Simulation summary

We ran r2SCAN+rVV10 on amorphous Al46Ba20Mg19Si15 oxynitride with 16% N (remark: a learned potential made the glass) and found that its electronic contribution to the dielectric constant is 3.06 and its static dielectric constant ε_0 is 9.93. When amorphous Si38Se62 is calculated with r2SCAN+rVV10 (remark: a learned potential made the glass), the electronic contribution to the dielectric constant is 4.86 and the static dielectric constant ε_0 is 6.33. We ran r2SCAN+rVV10 on SiCaON glass (35.2 at.% Si, 4.8 at.% Ca, 29.4 at.% O and 30.6 at.% N) (remark: a learned potential made the glass) and found that its electronic contribution to the dielectric constant is 3.12 and its static dielectric constant ε_0 is 7.09. When hafnium silicon yttrium oxide glass (Si/(Hf+Si+Y) = 0.29, Y/(Hf+Si+Y) = 0.12) is calculated with r2SCAN+rVV10 (remark: a learned potential made the glass), the electronic contribution to the dielectric constant is 3.64 and the static dielectric constant ε_0 is 14.1. We ran r2SCAN+rVV10 on amorphous Hf79Mg16La5 oxide (remark: a learned potential made the glass) and found that its electronic contribution to the dielectric constant is 4.14 and its static dielectric constant ε_0 is 20.8. We ran r2SCAN+rVV10 on amorphous Al oxynitride with 39% N (remark: a learned potential made the glass) and found that its electronic contribution to the dielectric constant is 3.35 and its static dielectric constant ε_0 is 9.07. When Sb-Se-Te-S glass (21 at.% Se, 14 at.% Te and 13 at.% S, balance Sb) is calculated with r2SCAN+rVV10 (remark: a learned potential made the glass), the electronic contribution to the dielectric constant is 15.0 and the static dielectric constant ε_0 is 32.4. We ran r2SCAN+rVV10 on amorphous Bi44Ge5Te51 oxide (remark: a learned potential made the glass) and found that its electronic contribution to the dielectric constant is 4.77 and its static dielectric constant ε_0 is 25.3. We ran r2SCAN+rVV10 on amorphous Si59Al41 oxynitride with 47% N (remark: a learned potential made the glass) and found that its electronic contribution to the dielectric constant is 3.29 and its static dielectric constant ε_0 is 8.11. When Ti-Si-O glass (cation ratio Ti:Si = 61:39) is calculated with r2SCAN+rVV10 (remark: a learned potential made the glass), the electronic contribution to the dielectric constant is 3.75 and the static dielectric constant ε_0 is 12.2. When aluminum yttrium silicon oxide glass (Y/(Al+Y+Si) = 0.28, Si/(Al+Y+Si) = 0.21) is calculated with r2SCAN+rVV10 (remark: a learned potential made the glass), the electronic contribution to the dielectric constant is 2.97 and the static dielectric constant ε_0 is 10.3. We ran r2SCAN+rVV10 on zinc gallium tin oxide glass (Ga/(Zn+Ga+Sn) = 0.19, Sn/(Zn+Ga+Sn) = 0.12) (remark: a learned potential made the glass) and found that its electronic contribution to the dielectric constant is 4.10 and its static dielectric constant ε_0 is 14.0.